## Be₃Ru (P6₃/mmc)
PBE results
magnetic moment: 0.00 μB/formula unit

## Ni₂K₂CsF₇ (I4/mmm)
r2SCAN results
magnetic moment: 0.00 μB/formula unit

## Nb₈Zn₁₅CdN₂₄ (P1)
r2SCANh results
magnetic moment: 0.00 μB/formula unit

## Mn2AlAs3 (P-6m2)
PBE results
remark: another spin order may be lower
magnetic moment: 5.87 μB/formula unit